DFT results

* orthorhombic barium tin sulfide Ba3SnS [No. 63]: r2SCAN volume of the unit cell (Z = 4) 825.6 Å³